First-principles data

GGA-PBEsol gives NbYGe [I4/mmm, No. 139] a unit cell volume of 245.0 Å³, a number of formula units Z of 4 and a volume per atom of 20.42 Å³. r²SCAN gives Al<sub>6</sub>CoSi<sub>2</sub> [P-62m, No. 189] a unit cell volume (9 atoms) of 136.0 Å³. GGA-PBEsol predicts that Co<sub>2</sub>TiNa<sub>3</sub>O<sub>6</sub> [C2/m, No. 12] (remark: doubtful) has a unit cell volume (24 atoms) of 235.7 Å³. GGA-PBEsol gives Au<sub>3</sub>SeF<sub>2</sub> [Immm, No. 71] a unit cell volume of 215.2 Å³ and a number of atoms in the cell of 12. r²SCAN predicts that ScP2O2N3 [P21/c] has a unit cell volume (Z = 4) of 339.5 Å³ and a volume per atom of 10.61 Å³. HSE predicts that Be<sub>3</sub>ZnSe<sub>4</sub> [R3m, No. 160] has a unit cell volume (hexagonal axes) of 444.7 Å³ and a number of formula units Z of 3. GGA-PBE predicts that ordered Ge<sub>0.5</sub>Si<sub>0.5</sub>O<sub>2</sub> [P2<sub>1</sub>/c, No. 14] has a unit cell volume (12 atoms) of 107.1 Å³. SevenNet-l3i5 (machine-learned potential) gives Ni<sub>5</sub>Pd<sub>4</sub>Fe<sub>2</sub>Mn [Pmm2, No. 25] a unit cell volume of 152.8 Å³ and a number of atoms in the cell of 12. HSE predicts that CaZrP2O8 [C2/m] has a unit cell volume (Z = 2) of 319.9 Å³. r2SCAN+rVV10 gives In<sub>4</sub>Er<sub>3</sub>Li [Im-3m, No. 229] a unit cell volume of 388.6 Å³ and a number of atoms in the cell of 16. GGA-PBEsol predicts that B2 RuHf [Pm-3m] has a unit cell volume of 33.09 Å³ and a number of atoms in the cell of 2. r2SCAN+rVV10 gives triclinic Ag(SeO₃)Cl [P-1] a unit cell volume (Z = 4) of 407.5 Å³ and a volume per atom of 16.98 Å³. r2SCAN+D3(BJ)-ATM gives PdPtHfMg [F-43m, No. 216] a unit cell volume (Z = 4) of 268.8 Å³. rSCAN predicts that lithium gallium sulfide [I-42d, No. 122] has a unit cell volume (16 atoms) of 321.9 Å³. r²SCAN gives MnW<sub>2</sub>Ti<sub>2</sub> [I4/mmm, No. 139] a unit cell volume (Z = 2) of 155.3 Å³. MS-PBEl predicts that Ag<sub>3</sub>Pt [Pm-3m, No. 221] has a unit cell volume (4 atoms) of 65.57 Å³.